{"formula": "potassium pentavanadate (K3V5O14)", "sg": "P31m, #157", "xc": "HSE06, on the structure from r2SCANh", "high-frequency dielectric constant (HSE06)": 3.69}
{"formula": "lithium metaborate (LiBO2)", "sg": "C2/m, #12", "xc": "HSE06, on the structure from r2SCAN", "high-frequency dielectric constant (HSE06)": 2.48}
{"formula": "scandium(III) selenide (Sc2Se3)", "sg": "Fddd, #70", "xc": "HSE06, on the structure from r2SCAN+rVV10", "high-frequency dielectric constant (HSE06)": 7.70}
{"formula": "GaLa2N3", "sg": "C2/c, #15", "xc": "HSE06, on the structure from r2SCAN", "high-frequency dielectric constant (HSE06)": 7.05}
{"formula": "Al3InTe4", "sg": "P63mc, #186", "xc": "HSE06, on the structure from HSEsol", "high-frequency dielectric constant (HSE06)": 7.15}